Computed values

compound & symmetry & method & result \\
\hline
lutetium germanide Lu5Ge3 & P63/mcm & r²SCANh & unit-cell volume 365.8 Å³; number of atoms in the cell 16; volume per atom 22.86 Å³ \\
uranium neptunium oxide UNp2O6 & Immm & r²SCAN+U & unit cell volume (18 atoms) 243.2 Å³ \\
Sr5Ge2Bi & I4/mcm & PBEsol & cell volume (32 atoms) 1063 Å³ \\
AlPSe & P21/m & rev-vdW-DF2 & cell volume (Z = 2) 149.8 Å³; volume per atom 24.96 Å³ \\
rubidium sodium samarium oxide RbNaSm2O4 & P63/mmc & r²SCAN & unit-cell volume 262.6 Å³; number of formula units Z 2; volume per atom 16.41 Å³ \\
EuRb3Sb2O6 & P-3m1 & r²SCAN & conventional cell volume (Z = 1) 248.8 Å³ \\
ordered Al2Se0.5S2.5 & Cm & HSE06+D3(BJ) & unit cell volume 385.6 Å³; number of atoms in the cell 20 \\
calcium titanium copper germanide CaTiCu2Ge & I-4m2 & HISS & unit cell volume (Z = 2) 178.2 Å³ \\
cadmium zinc tin oxide CdZnSn2O6 & R3 & PBEsol & unit cell volume (hexagonal axes) 376.5 Å³; number of formula units Z 3 \\
cesium gallium sulfide CsGaS2 & R-3m & LDA & cell volume (hexagonal axes, Z = 3) 271.5 Å³; volume per atom 22.63 Å³ \\
EuKSiSe4 & P21/m & r²SCAN+rVV10 & conventional cell volume 386.0 Å³; number of formula units Z 2 \\
PbSn5S6 & C2/m & PET-MAD-S 1.6 (machine-learned potential) & cell volume 603.4 Å³; number of formula units Z 2 \\